With DFT (r2SCAN), we obtain for U<sub>2</sub>PN<sub>2</sub> (space group No. 164) a number of 2p electrons per nitrogen atom in filled states of 3.6 and a N 2p-band center vs. E<sub>F</sub> (occupied states) of -3.74 eV. With r2SCAN+rVV10, we obtain for HfK<sub>2</sub>Br<sub>4</sub>Cl<sub>2</sub> (space group No. 12) a number of 3p electrons per potassium atom in filled states of 6.0, a centre of gravity of the occupied K 3p states with respect to the top of the valence band of -12.13 eV, a number of 5d electrons per hafnium atom in filled states of 2.5, a number of 4p electrons per bromine atom in filled states of 5.5, a centre of gravity of the occupied Br 4p states with respect to the top of the valence band of -1.39 eV and a number of 3p electrons per chlorine atom in filled states of 5.5. Calculations on Sn<sub>2</sub>CuCa (space group No. 63) with DFT (r2SCAN) yield a number of 3d electrons per copper atom in filled states of 9.7, a Cu 3d-band center vs. E<sub>F</sub> (occupied states) of -3.69 eV, a number of 5s electrons per tin atom in filled states of 1.6, a Sn 5s-band center vs. E<sub>F</sub> (occupied states) of -7.49 eV, a number of 5p electrons per tin atom in filled states of 3.1 and a Sn 5p-band center vs. E<sub>F</sub> (occupied states) of -3.13 eV. With DFT (r2SCAN), we obtain for In<sub>7</sub>Pt<sub>2</sub>Y (space group No. 139) a number of 5p electrons per indium atom in filled states of 1.9 and an In 5p-band center vs. E<sub>F</sub> (occupied states) of -3.25 eV. Calculations on ScAcSrO<sub>4</sub> (space group No. 107) with DFT (r2SCAN) yield a number of 3d electrons per scandium atom in filled states of 1.2, a centre of gravity of the occupied Sc 3d states with respect to the top of the valence band of -2.22 eV, a number of 6d electrons per actinium atom in filled states of 1.1, a centre of gravity of the occupied Ac 6d states with respect to the top of the valence band of -1.86 eV, a number of 5f electrons per actinium atom in filled states of 0.4 and a centre of gravity of the occupied Ac 5f states with respect to the top of the valence band of -1.36 eV. Calculations on CeLiCs<sub>2</sub>At<sub>6</sub> (space group No. 225) with r2SCAN+rVV10 yield a number of 6p electrons per astatine atom in filled states of 5.5 and a centre of gravity of the occupied At 6p states with respect to the top of the valence band of -2.18 eV. With DFT (r2SCAN), we obtain for ordered Sn<sub>0.75</sub>Ge<sub>0.25</sub>O<sub>2</sub> (space group No. 71) a number of 4p electrons per germanium atom in filled states of 1.0, a centre of gravity of the occupied Ge 4p states with respect to the top of the valence band of -4.60 eV, a number of 2p electrons per oxygen atom in filled states of 5.0 and a centre of gravity of the occupied O 2p states with respect to the top of the valence band of -2.67 eV. With DFT (r2SCAN), we obtain for CsAu2F7 (space group C2/c) a number of 5p electrons per cesium atom in filled states of 6.0, a centre of gravity of the occupied Cs 5p states with respect to the top of the valence band of -4.57 eV, a number of 5d electrons per gold atom in filled states of 8.6, a centre of gravity of the occupied Au 5d states with respect to the top of the valence band of -2.77 eV, a number of 2p electrons per fluorine atom in filled states of 5.6 and a centre of gravity of the occupied F 2p states with respect to the top of the valence band of -2.78 eV.